Simulation summary

TiPt6Sn (space group P4/mmm)
functional: r2SCAN meta-GGA
unit cell volume (Z = 1): 125.6 Å³

GaAlS3 (space group Cc)
functional: GGA-PBEsol
volume of the conventional unit cell: 425.3 Å³
number of formula units Z: 4

Cs2CdPbO4 (space group P2/m)
functional: GGA-PBEsol
conventional cell volume: 141.0 Å³
number of atoms in the cell: 8
volume per atom: 17.62 Å³

ScAl2Ge (space group I4/mmm)
functional: r2SCAN meta-GGA
unit cell volume (Z = 2): 138.6 Å³
volume per atom: 17.33 Å³

Be5O5H (space group Cm)
functional: r2SCAN meta-GGA
cell volume: 312.8 Å³
number of formula units Z: 4
volume per atom: 7.110 Å³

La2CuFeO6 (space group R-3)
functional: r²SCAN+U
volume of the conventional unit cell (hexagonal axes): 353.7 Å³
number of formula units Z: 3

A15 V3As (space group Pm-3n)
functional: GGA-PBEsol
unit cell volume (Z = 2): 102.0 Å³

Sc2ZnGa2 (space group P4/mbm)
functional: r2SCAN meta-GGA
volume of the unit cell: 183.1 Å³
number of formula units Z: 2

MgIn2N (space group P63/mmc)
functional: SevenNet-0 (machine-learned potential)
volume of the conventional unit cell (8 atoms): 159.3 Å³

Ba3Hf3As2P4 (space group P-1)
functional: GGA-PBEsol
unit-cell volume (12 atoms): 290.3 Å³
volume per atom: 24.19 Å³

orthorhombic tridymite (SiO2) (space group C222_1)
functional: BKS (force field)
unit cell volume: 355.5 Å³
number of atoms in the cell: 24

Eu2ZnGa (space group Fm-3m)
functional: r2SCAN meta-GGA
volume of the unit cell (Z = 4): 414.2 Å³